DFT results

F8Fe3Li2 (P4332) (temperature: 300, grain: 20) was studied in Boltzmann equation in r2SCAN+U, where its mean relative phonon linewidth at room temperature (BTE, r2SCAN+U) equals 2.78 % and its relative contribution of phonon coherences to the lattice thermal conductivity at room temperature (BTE, r2SCAN+U) equals 22.73 %.
GaRh2SnSr (P4/nmm) was studied in r2SCAN, where its ρλ product along the least favorable axis equals 27.5 ×10⁻¹⁶ Ω m².
antimony replacing silicon at the interface between type-B NiSi2(111) and Si(111) (0.49×10¹⁴ cm⁻²) was studied in r2SCAN (remark: a nearly equal site gives another shift; the reference site may not be converged; an idealized interface; this method failed its lab check), where its interface segregation energy E_seg with respect to bulk Si equals -0.36 eV and its bulk-to-interface segregation energy ΔE_seg (NiSi2 bulk reference) equals -1.44 eV.
Holes in the valence band of MgTe2Zn (Pmn21) was studied in HSE06 + spin-orbit coupling, where its max. power factor/τ (T = 300 K) equals 5.9 ×10¹⁰ W/(m K² s), its max. power factor/τ (T = 600 K) equals 17 ×10¹⁰ W/(m K² s) and its max. power factor/τ (T = 900 K) equals 29 ×10¹⁰ W/(m K² s).